Simulation summary

At the r²SCAN+U level, Cu$_3$Co$_4$ZrO$_{12}$ (space group No. 71) shows an O 2p electron count per atom (filled states) of 5.0 and a centroid of the occupied O 2p PDOS (E$_F$ = 0) of -4.27 eV. According to DFT-r2SCAN, LaCrGa5 (space group P4/mmm) has a La 5d electron count per atom (filled states) of 2.6, a centroid of the occupied La 5d PDOS (E$_F$ = 0) of -2.63 eV, a La 4f electron count per atom (filled states) of 0.2, a centroid of the occupied La 4f PDOS (E$_F$ = 0) of -1.45 eV, a Cr 3d electron count per atom (filled states) of 5.1 and a centroid of the occupied Cr 3d PDOS (E$_F$ = 0) of -2.00 eV. According to r²SCAN+rVV10, Hf1 K2 Sn1 Te4 (space group P2/m) has a Te 5s electron count per atom (filled states) of 1.8, a mean energy of the filled tellurium 5s states measured from the valence band edge of -11.39 eV, a Te 5p electron count per atom (filled states) of 4.7 and a mean energy of the filled tellurium 5p states measured from the valence band edge of -2.87 eV. According to DFT-r2SCAN, La$_2$Ag$_4$Ga$_3$Al (space group No. 115) has a Ga 4s electron count per atom (filled states) of 1.3, a centroid of the occupied Ga 4s PDOS (E$_F$ = 0) of -6.36 eV, a Ga 4p electron count per atom (filled states) of 2.4, a centroid of the occupied Ga 4p PDOS (E$_F$ = 0) of -2.28 eV, an Al 3p electron count per atom (filled states) of 2.2 and a centroid of the occupied Al 3p PDOS (E$_F$ = 0) of -2.66 eV. At the r²SCAN+rVV10 level, NaTl$_3$Np$_2$S$_6$ (space group No. 12) shows a Tl 6s electron count per atom (filled states) of 1.9, a mean energy of the filled thallium 6s states measured from the valence band edge of -4.34 eV, a Tl 6p electron count per atom (filled states) of 0.9, a Np 6d electron count per atom (filled states) of 2.3, a Np 5f electron count per atom (filled states) of 3.9 and a mean energy of the filled neptunium 5f states measured from the valence band edge of -1.07 eV. According to DFT-r2SCAN, Cs4H4Te2O10·10H2O (space group P-1) has a Cs 5p electron count per atom (filled states) of 6.0, a mean energy of the filled cesium 5p states measured from the valence band edge of -5.72 eV, a H 1s electron count per atom (filled states) of 0.4, a mean energy of the filled hydrogen 1s states measured from the valence band edge of -6.24 eV, a Te 5s electron count per atom (filled states) of 0.7 and a mean energy of the filled tellurium 5s states measured from the valence band edge of -9.27 eV. At the DFT-r2SCAN level, BaPd2In2 (space group I4/mmm) shows a Ba 5p electron count per atom (filled states) of 6.0, a centroid of the occupied Ba 5p PDOS (E$_F$ = 0) of -13.81 eV, a Pd 4d electron count per atom (filled states) of 9.4, a centroid of the occupied Pd 4d PDOS (E$_F$ = 0) of -2.84 eV, an In 5s electron count per atom (filled states) of 1.3 and a centroid of the occupied In 5s PDOS (E$_F$ = 0) of -5.66 eV. According to r²SCAN+rVV10, ordered BaTe$_{0.8}$Se$_{0.2}$ (space group No. 71) has a Se 4p electron count per atom (filled states) of 5.5 and a mean energy of the filled selenium 4p states measured from the valence band edge of -1.15 eV.